First-principles data

Ba3NaO2 (Pmmn, no. 59) (wavelength: 633, thickness: 10) was studied in DFT (r2SCAN), where its ΔR between polarizations at 633 nm equals 27 points, its ⟨σ_abs⟩/V over the 400–700 nm band for a small sphere in H₂O equals 32.8 μm² per μm³, its ⟨σ_abs⟩/V over the 700–1350 nm band for a small sphere in H₂O equals 24.5 μm² per μm³ and its avg. imaginary dielectric constant from band-to-band transitions (800–2500 nm) equals 9.0. Within MACE-MPA-0 (machine-learned potential), Mg6Zr2NbPb3 (C2/m) is found to have a minimum optical phonon frequency ω_min at the Γ point (imaginary modes negative) of 58.18 1/cm. ordered Zr0.75Ti0.25Fe2 (R3m, no. 160) was studied in DFT (r2SCAN), where its density of states at the Fermi energy equals 0.61 per eV per atom. The random-alloy phase of ZnxSn1−xO (x = 0.933) (P63mc, no. 186) was studied in DFT (r2SCAN) (remark: The cell didn't keep the structure that is given, since its atoms moved up to 1.1 Å from their sites, so its values are those of a distorted form; The semilocal gap was 0.29 eV narrower at other k-points than at the end members' valleys, so the gap is too wide by about that), where its formation energy from the elements equals -1.57 eV per atom. V_Ga in CuAu-I-type GaSb0.5As0.5 was studied in r2SCAN+rVV10 with HSE06 band edges (remark: further charges may be stable), where its N_unpaired (q = +1) equals 0.00, its N_unpaired (q = -1) equals 0.00 and its N_unpaired (q = -2) equals 1. ZnO (P3m1, no. 156) (+3.6% biaxial strain in the (0001) plane) was studied in r2SCAN+D3(BJ), where its hole effective mass (harmonic mean over directions) equals 0.546 m0. In experiments on unstrained ZnO (wurtzite, P63mc), the hole mass is 0.59 m_e. Nb2BeB (Amm2) was studied in DFT (r2SCAN), where its formation energy from the elements equals -0.57 eV per atom. VZrI6 (P-31m, no. 162) was studied in r2SCAN+U+rVV10, where its cell volume per atom equals 37.8 Å³/atom. Within DFT (r2SCAN), YFe6In6 (Immm) is found to have a cell volume per atom of 17.6 Å³/atom. Within r2SCAN's bands fitted to HSE06's (with spin-orbit coupling), HfI2 (P63/mmc, no. 194) (temperature: 600, bands: hse06, carriers: electrons, doping: 19) is found to have a bandgap of the input band structure (HSE06 with SOC) of 0.77 eV. Within DFT (r2SCAN), Ga3Au4AgBa2 (P-4m2, no. 115) is found to have a spectral width of the indefinite-permittivity range of 0.00 eV and a mean imaginary part of the interband dielectric function from 800 to 2500 nm of 34. Within r2SCAN+rVV10, Ag5Sc2Cl12 (C2/m) is found to have a Fermi-level DOS projected onto Ag 4d orbitals (per eV per Ag atom) of 0.14, a Fermi-level DOS projected onto Sc 3d orbitals (per eV per Sc atom) of 0.009 and a Fermi-level DOS projected onto Cl 3p orbitals (per eV per Cl atom) of 0.071. RuO2F (Pnna, no. 52) was studied in DFT (r2SCAN), where its Ru-site Vzz equals -10.5 ×10²¹ V/m², its asymmetry parameter η of the Ru EFG tensor equals 0.48, its size of the Ru NMR quadrupolar coupling CQ equals 117 MHz, its max. NQR freq. (Ru) equals 33.7 MHz, its O-site Vzz equals 5.27 ×10²¹ V/m² and its asymmetry parameter η of the O EFG tensor equals 0.33. Within r2SCAN with HSE06 band edges, La_Sr in Nb2Sr4O9 (P63/m, no. 176) (site 2b at 0 0 0) (remark: further charges may be stable) is found to have a donor level (+/0) above Ev of 4.32 eV and a donor level (+/0) below Ec of 1.10 eV. Within BLYP, TiPH (F-43m, no. 216) is found to have a minimum optical phonon frequency ω_min at the Γ point (imaginary modes negative) of -456.9 1/cm. Within DFT (r2SCAN), columbite-type V2ZnO6 is found to have a NN V–O separation of 1.67 Å and a NN Zn–O separation of 2.02 Å. Cr4GaAgS8 (F-43m, no. 216) was studied in DFT (r2SCAN), where its VB1–VB2 splitting in the spin channel of the VBM equals 0.00 eV. Within DFT (r2SCAN), Sn3Pd4Mg (I4/mmm, no. 139) is found to have a size of the Pd NMR quadrupolar coupling CQ of 13.2 MHz and a max. NQR freq. (Pd) of 3.51 MHz. MnLa2O2Se2 (Cmc21, no. 36) was studied in DFT (r2SCAN), where its formation energy relative to the convex hull equals 18 meV per atom, its E_coh equals 5.82 eV per atom and its density equals 5.96 g cm⁻³. Si_B in Ba2BO3Br (P-3m1, no. 164) was studied in r2SCAN with HSE06 band edges, where its zero-phonon transition energy for hole capture by the q = 0 defect equals 2.94 eV. Sc_i in InSc3S6 (R3, no. 146) (in the growth that favours it most) was studied in r2SCAN with HSE06 band edges (remark: further charges may be stable), where its formation energy (EF = Eg/2) equals -0.09 eV. YCl3·6H2O (P2/c, no. 13) was studied in r2SCAN+rVV10, where its hole effective mass mh* at 22° to the [101] axis equals 8.4 m0, its m*h,b equals 14 m0 and its hole effective mass mh* at 7° to the [10−1] axis equals 22 m0. GaRhYbGe (Pnma, no. 62) was studied in DFT (r2SCAN), where its density equals 9.73 g cm⁻³, its energy relative to competing phases equals 45 meV per atom, its E_coh equals 4.32 eV per atom and its DOS at the Fermi level equals 0.92 per eV per atom. ordered AcSc2O4I0.5Br0.5 (I4/mmm, no. 139) was studied in DFT (r2SCAN), where its cell volume per atom equals 17.6 Å³/atom.